Simulation summary

Calculations on LiLuSe2 (R-3m, No. 166) with Boltzmann equation in r²SCAN yield a mean fractional phonon linewidth ⟨Γ/ω⟩ at T = 300 K from r²SCAN of 9.7 %.
Calculations on Cs4B6Bi5Sb6 (F23, No. 196) (temperature: 300) with Boltzmann equation in r²SCAN yield a mean fractional phonon linewidth ⟨Γ/ω⟩ at T = 300 K from r²SCAN of 3.9 %.
With Boltzmann equation in r²SCAN, we obtain for CuGe2O5 (Pnma, No. 62) (temperature: 300) a mean fractional phonon linewidth ⟨Γ/ω⟩ at T = 300 K from r²SCAN of 1.8 % and an off-diagonal fraction κ_OD/κ_L at 300 K (BTE, r2SCAN) of 9.11 %.